Calculated properties

At the r²SCAN+rVV10 level, K2Hg3S4 [Pbcn, orthorhombic] shows a net moment of 0.00 μB/formula unit.
According to PBEsol+SOC, Co2NiGeSi2 [P4/mmm, tetragonal] (remark: another spin order may be lower) has a net magnetic moment per formula unit of 0.76 μB.
According to r²SCAN+rVV10, V2Mo3O14 [C2, monoclinic] has a magnetic moment of 0.00 μB/formula unit.
At the DFT (r2SCAN) level, KCuNpS3 [Cmcm, orthorhombic] shows a magnetic moment of 3.0 μB per formula unit.
At the DFT (r2SCAN) level, CaBe2Sb2 [P-3m1] shows a net moment of 0.00 μB per formula unit.
According to DFT (r2SCAN), VCrSi4 [P2] has a magnetic moment of 0.94 μB/formula unit.
At the DFT (r2SCAN) level, Mn5Ni8Sn3 [R-3m, rhombohedral] shows a total magnetic moment per formula unit of 22.94 μB.
According to DFT (r2SCAN), UFe2Ge2 [I4/mmm, tetragonal] has a total magnetic moment of 2.48 μB/formula unit.
According to r²SCAN+U, strontium nickel niobate [P-3m1, trigonal] has a net magnetic moment per formula unit of 0.00 μB.
At the DFT (r2SCAN) level, Ti4NbCu3 [P4/mmm, tetragonal] (remark: another spin order may be lower) shows a total spin moment of 2.82 μB/formula unit.
At the DFT (r2SCAN) level, YSi5 [Immm] shows a net moment of 0.00 μB/formula unit.
At the r²SCAN+rVV10 level, Si2SeS [P21/m, monoclinic] shows a magnetic moment of 0.00 μB per formula unit.